Calculated properties

According to r²SCAN, Ga$_4$Pd$_2$CoCa (R$\bar{3}$m, #166) (remark: another spin order may be lower) has a magnetic moment per formula unit of 1.08 μB.